First-principles data

Calculations on ordered Al0.25In0.75P (P-43m) with GGA-PBEsol yield a coefficient of linear expansion at 300 K averaged over the three principal axes of 4.073 ×10⁻⁶ K⁻¹, an average Grüneisen parameter at 300 K of 0.573, a C_p at 300 K of 44.36 J/(mol K) and an entropy at 298.15 K of 58.84 J/(mol K).